| Compound | Space group | System | Functional | Electronic specific-heat coefficient γ [mJ/(mol K²)] |
|---|---|---|---|---|
| V2NbMoTe8 | Pmm2 | - | PBEsol+DMFT | 57.49 |
| MoAlSi | #153 | - | PBEsol+DMFT | 4.677 |
| MnFe3Co2Ni2 | #38 | under 15 GPa pressure | PBEsol+DMFT | 106.56 |
| V2Cr3Ru | #166 | - | PBEsol+DMFT | 39.762 |